Crystal	Space group	Functional	Remark	Result	expt.
InGeNbO6	P42nm, No. 102	DFT-r2SCAN	-	E above hull 67 meV atom⁻¹; cohesive energy (E_coh) 5.52 eV atom⁻¹; D_calc 6.18 g/cm3	-
CaNa6I8	Fm-3m, No. 225	r2SCAN+rVV10	-	E above hull 1 meV atom⁻¹; cohesive energy (E_coh) 2.92 eV atom⁻¹; D_calc 3.81 g/cm3; E_form (SOC) -1.531 eV atom⁻¹	-
InGeF5	Immm, No. 71	DFT-r2SCAN	-	E above hull 145 meV atom⁻¹; cohesive energy (E_coh) 3.92 eV atom⁻¹; D_calc 4.08 g/cm3	-
NbGa5La3O14	C2, No. 5	DFT-r2SCAN	-	E above hull 44 meV atom⁻¹; cohesive energy (E_coh) 5.89 eV atom⁻¹; D_calc 5.88 g/cm3	-
NpMgCa2O6	P21/c, No. 14	r2SCAN+U	-	E above hull 12 meV atom⁻¹; D_calc 5.74 g/cm3	-
Ni3OF5	P1, No. 1	r2SCAN+U	-	E above hull 68 meV atom⁻¹; D_calc 4.81 g/cm3	-
langasite-type ZrGa5La3O14	-	DFT-r2SCAN	-	E above hull 4 meV atom⁻¹; cohesive energy (E_coh) 5.98 eV atom⁻¹; D_calc 5.82 g/cm3	-
Y2Li3CsS5	Cmcm, No. 63	DFT-r2SCAN	-	E above hull 0.0 meV atom⁻¹; cohesive energy (E_coh) 4.56 eV atom⁻¹; D_calc 3.27 g/cm3	-
Hg2CuSrF8	P-1, No. 2	DFT-r2SCAN	-	E above hull 40 meV atom⁻¹; cohesive energy (E_coh) 3.43 eV atom⁻¹; D_calc 6.79 g/cm3; E_form (SOC) -2.284 eV atom⁻¹	-
UBa2As3	C2/m, No. 12	r2SCAN+rVV10	-	E above hull 11 meV atom⁻¹; cohesive energy (E_coh) 4.53 eV atom⁻¹; D_calc 6.45 g/cm3; E_form (SOC) -1.270 eV atom⁻¹	-
C32H26CoF6N2O6	P-1, No. 2	r2SCAN+rVV10	-	E above hull 281 meV atom⁻¹; cohesive energy (E_coh) 5.07 eV atom⁻¹; D_calc 1.65 g/cm3	-
CoSbTe	P213, No. 198	DFT-r2SCAN	-	E above hull 43 meV atom⁻¹; cohesive energy (E_coh) 3.32 eV atom⁻¹; D_calc 8.39 g/cm3; E_form (SOC) -0.130 eV atom⁻¹	CoSbTe (marcasite type, Pnnm): density 8.11 g/cm³ (298 K, X-ray density)
AgAsOF4	P21/c, No. 14	DFT-r2SCAN	-	E above hull 0.0 meV atom⁻¹; cohesive energy (E_coh) 3.55 eV atom⁻¹; D_calc 5.00 g/cm3	-
B6Sb	R-3m	DFT-r2SCAN	-	E above hull 1 meV atom⁻¹; cohesive energy (E_coh) 5.67 eV atom⁻¹; D_calc 4.29 g/cm3; E_form (SOC) 0.002 eV atom⁻¹	-
lanthanum orthoantimonate	P21/c, No. 14	DFT-r2SCAN	-	E above hull 0.0 meV atom⁻¹; cohesive energy (E_coh) 5.55 eV atom⁻¹; D_calc 6.06 g/cm3; E_form (SOC) -2.574 eV atom⁻¹	-
CsAuSe2O8	C2/m, No. 12	DFT-r2SCAN	-	E above hull 0.0 meV atom⁻¹; cohesive energy (E_coh) 3.45 eV atom⁻¹; D_calc 4.98 g/cm3; E_form (SOC) -0.804 eV atom⁻¹	-
C16H12N2NiO8S4	P-1, No. 2	r2SCAN+rVV10	-	E above hull 208 meV atom⁻¹; cohesive energy (E_coh) 5.07 eV atom⁻¹; D_calc 1.93 g/cm3	-
BiMgGaS4	Imma	DFT-r2SCAN	-	E above hull 87 meV atom⁻¹; cohesive energy (E_coh) 3.51 eV atom⁻¹; D_calc 4.58 g/cm3; E_form (SOC) -0.799 eV atom⁻¹	-
Mn2NiNa2O6	C2/m, No. 12	r2SCAN+U	-	E above hull 0.0 meV atom⁻¹; D_calc 4.36 g/cm3	-
IrNa2Cs2O4	C2/m, No. 12	DFT-r2SCAN	-	E above hull 4 meV atom⁻¹; cohesive energy (E_coh) 3.84 eV atom⁻¹; D_calc 5.73 g/cm3; E_form (SOC) -1.399 eV atom⁻¹	-
HoDy2Rb3S6	C2/m, No. 12	r2SCAN+rVV10	4f levels left out	E above hull 0.0 meV atom⁻¹; D_calc 4.86 g/cm3	-
ordered K0.5Li0.5AgCl2	I222, No. 23	r2SCAN+rVV10	-	E above hull 24 meV atom⁻¹; cohesive energy (E_coh) 3.18 eV atom⁻¹; D_calc 3.63 g/cm3	-
Rb2LiCrBr6	P-3m1	r2SCAN+U+rVV10	-	E above hull 0.0 meV atom⁻¹; D_calc 4.06 g/cm3	-
Mn3Fe(PO4)4	Cm	r2SCAN+U	-	E above hull 13 meV atom⁻¹; D_calc 3.62 g/cm3	-